formula	space group	theory	remark	magnetic moment [μB/formula unit]
Ag3 Co12 Pd1	P-6m2, hexagonal	r2SCAN	another spin order may be lower	21.79
Al7 Cs1 Fe4 O17	P6_3/mmc, hexagonal	r2SCAN+U	-	0.00
MgZrPt2	Fm-3m	r2SCAN	-	0.00
hexagonal pentatitanium trisilicide	-	r2SCANh	-	0.00
La3 Mo1 O7	P2_12_12_1, orthorhombic	r2SCAN+U	-	0.00
CsMo3Se3	P63/m	r2SCAN	-	0.00
zinc metaborate	R-3, rhombohedral	r2SCAN	-	0.00
RhCoAu2	C2/m	PBE	another spin order may be lower	2.49
Al1 O5 Rh1 Zr1	Pca2_1, orthorhombic	r2SCAN	-	0.00
Cs3Ta(O2)4	I-42m	HSE06	-	0.00
Ba2 P4 Si1	I-42d, tetragonal	r2SCAN+rVV10	-	0.00
Fe7 O12	Im-3, cubic	r2SCAN	-	0.00
ytterbium orthophosphate	I4_1/amd, tetragonal	vdW-DF3-opt2	-	1.00
TiMnPt14	P4/mmm	r2SCAN	-	0.00
Au1 La1 O1	Pnma, orthorhombic	r2SCAN+rVV10	-	0.00
MnN	I4/mmm	r2SCAN	-	0.00
cadmium iron oxide spinel ferrite	-	optB88-vdW	in its own antiferromagnetic order	0.00
chalcopyrite silver indium ditelluride	-	r2SCAN	-	0.00
TmAgF4	Cmcm	r2SCAN	4f moments left out	0.00
Ba3Er4O9	R32	HSE06	4f moments left out	0.00
Hf2 Os1 Ru1	Fm-3m, cubic	r2SCAN	-	0.00
B4 Fe4 K1	P4_2/n, tetragonal	r2SCAN	-	0.00
Al17 N3 O21	P1, triclinic	r2SCAN	-	0.00
B4 Fe2 Mn1 Ni1	Pm, monoclinic	PBE	another spin order may be lower	3.27